Computed values

With HSE06, we obtain for NaIO2F2 (space group Cmcm, #63) a theoretical Eg of 6.01 eV.
With PBEsol, we obtain for ZnSrF5 (space group C2/c, #15) a theoretical Eg of 0.00 eV.
Calculations on YPrCl3 (space group C2/m, #12) with HSE06 (remark: 4f levels left out) yield a theoretical Eg of 1.07 eV.
With r²SCAN, we obtain for TaFePd6 (space group P4/mmm) a theoretical Eg of 0.00 eV.
With HSE06, we obtain for SnHfFe2 (space group Fm-3m, #225) a theoretical Eg of 0.00 eV.
With HSE06, we obtain for LaNi4Si (space group Cmmm) a theoretical Eg of 0.00 eV.
Calculations on Cu6Br5Cl (space group P3m1, #156) with HSE06 yield a theoretical Eg of 2.64 eV.
With HSE03, we obtain for Pd5Ti3 (space group P4/mmm, #123) (uniaxial strain ε = -1.2% along [100]) a theoretical Eg of 0.00 eV.